Calculations on CaMgS2O8 (No. 148) with DFT-PBEsol yield a theoretical smallest direct gap of 6.169 eV.

Calculations on RuO4 (No. 15) with DFT (LDA) yield a theoretical smallest direct gap of 2.406 eV.

Calculations on a (100)-oriented ordered ZnSe0.4Te0.6 surface (No. 44) (8.3 Å film) with DFT-r2SCAN yield a theoretical smallest direct gap of 2.329 eV.

With rVV10, we obtain for C10H6S2 (No. 2) a theoretical smallest direct gap of 2.304 eV.